DFT results

With r2SCAN meta-GGA, we obtain for ScGaHfO5 (Pnma) a unit cell volume of 360.6 Å³ and a number of formula units Z of 4.

With HSE06 hybrid DFT, we obtain for Ca7W4O19 (No. 12) a unit-cell volume of 729.0 Å³ and a number of atoms in the cell of 60.

With DFT (PBEsol), we obtain for Zr2CAl MAX phase a cell volume (Z = 2) of 136.5 Å³.

With r2SCAN meta-GGA, we obtain for arsenolite (arsenic trioxide) a unit cell volume (Z = 8) of 1412 Å³.

With rev-vdW-DF2, we obtain for tetragonal mercuric oxide a unit cell volume of 58.24 Å³, a number of formula units Z of 2 and a volume per atom of 14.56 Å³.

Calculations on tin dioxide (SnO2) (No. 12) with HSE06 hybrid DFT yield a unit cell volume (18 atoms) of 229.3 Å³.

With MACE-MPA-0 (machine-learned potential), we obtain for Ba3SrO4 (Cmmm) a volume of the unit cell of 332.3 Å³, a number of atoms in the cell of 16 and a volume per atom of 20.77 Å³.

Calculations on Al9Y3N2 (P-3m1) with DFT (PBEsol) yield a cell volume (Z = 1) of 255.0 Å³.

With HSE12s, we obtain for SrGeNb2O8 (No. 12) a cell volume of 361.9 Å³, a number of formula units Z of 2 and a volume per atom of 15.08 Å³.

Calculations on LaCoGe (P4/nmm) with DFT (PBEsol) yield a cell volume (6 atoms) of 119.0 Å³ and a volume per atom of 19.83 Å³.

With r2SCAN meta-GGA, we obtain for ScZr2N (No. 194) a unit-cell volume of 147.5 Å³ and a number of atoms in the cell of 8.

With DFT (PBE), we obtain for L21 TiCo2Mn a conventional cell volume of 199.1 Å³ and a number of atoms in the cell of 16.